With DFT (r2SCAN), we obtain for Nb₅NaSe₈ (C2/m) a root-mean-square Fermi velocity of 2.75 10⁵ m/s, a plasma frequency along a of 0.93 eV, a plasma frequency along b of 2.56 eV and a plasma frequency along c of 1.00 eV.